Simulation summary

Compound  Space group  Case  Theory  Remark  Result
Mg$_2$O$_4$Ti  P4$_1$22, tetragonal  -  r²SCAN  -  constant-volume specific heat (Cv, 298 K) 0.790 J g⁻¹ K⁻¹
amorphous TiO2  -  interstitial Br, mean over sites  r²SCAN  the same calculation in HSE06 failed its lab check; a learned potential made the glass  (+1/0) defect level above the top of the valence band 2.28 eV; (0/−1) defect level above the top of the valence band 1.14 eV; (+1/−1) defect level above the top of the valence band 1.71 eV
Mg5Ag6Sn  Cmmm  -  r²SCAN  -  g(E$_F$) 0.22 per eV per atom
BiCu$_4$In$_3$  C2/m, monoclinic  -  HSE12  -  density of states N(E) averaged over approximately E$_F$ ± 0.4 eV 0.310 states/eV per atom
Se$_4$SnTi  C2/m, monoclinic  -  rVV10  -  formation energy from the elements -0.64 eV atom⁻¹
Cl$_6$GeK$_2$Pb  R3, rhombohedral  -  r2SCAN+rVV10 shifted to the HSE06 gap  -  ordinary index n$_o$ at 589 nm (E ⊥ c) 1.98; refractive index n$_c$ at 589 nm 1.94
CaY2Zn9  R-3m  -  r²SCAN  -  reflectance dip wavelength 500 nm; reflectivity at the bottom of the spectral dip 43 %
Cr$_2$LiO$_8$Rb$_3$  P-3m1, trigonal  -  r²SCAN  -  average Bader volume of Rb 24.0 Å3; average Bader volume of Li 3.7 Å3; average Bader volume of Cr 7.0 Å3; average Bader volume of O 17.1 Å3